DFT results

- SrAg<sub>2</sub>GeSe<sub>4</sub> in I222: r2SCAN+rVV10 C11 100 GPa, C12 45.3 GPa, C13 35.0 GPa, C22 53.1 GPa, C23 30.5 GPa, C33 52.1 GPa
- Fe2PdPt4Cu in P4mm: r²SCAN C11 366 GPa, C12 115 GPa, C13 179 GPa, C33 284 GPa, C44 95.7 GPa, C66 48.7 GPa
- defect chalcopyrite CdGa2Te4 in I-4: r2SCAN+rVV10 and r2SCAN C16 0.2 GPa
- CrNb<sub>2</sub>S<sub>6</sub> in C2/m: r2SCAN+rVV10 C46 24.6 GPa
- Zn<sub>2</sub>(O<sub>2</sub>)F<sub>4</sub> in C2/m: r2SCAN+rVV10 C46 -2.4 GPa
- Y3AlN2 in P63/mmc: r²SCAN C11 211 GPa, C12 63.5 GPa, C13 56.2 GPa, C33 211 GPa, C44 71.7 GPa
- La6Ge3N2 in I4/mmm: r²SCAN C11 102 GPa, C12 54.6 GPa, C13 34.1 GPa, C33 120 GPa, C44 20.6 GPa, C66 46.7 GPa
- SrAg<sub>2</sub>TiS<sub>4</sub> in I222: r²SCAN C44 13.4 GPa, C55 10.2 GPa, C66 15.9 GPa
- Sr<sub>6</sub>PdAu<sub>5</sub> in Cmmm: r²SCAN C11 69.9 GPa, C12 32.3 GPa, C13 31.0 GPa, C22 69.8 GPa, C23 30.6 GPa, C33 70.7 GPa
- NiB<sub>2</sub>O<sub>4</sub> in C2/c: r2SCAN+U C44 168 GPa, C55 115 GPa, C66 104 GPa, C15 -9.3 GPa, C25 -21.8 GPa, C35 -45.7 GPa
- Cu<sub>2</sub>HfTe<sub>2</sub>Se in C2/m: r²SCAN C11 90.8 GPa, C12 27.0 GPa, C13 23.2 GPa, C22 98.5 GPa, C23 27.1 GPa, C33 64.1 GPa
- C<sub>26</sub>H<sub>22</sub>N<sub>4</sub>O<sub>6</sub> in P-1: r2SCAN+rVV10 C45 3.1 GPa, C46 0.3 GPa, C56 -1.3 GPa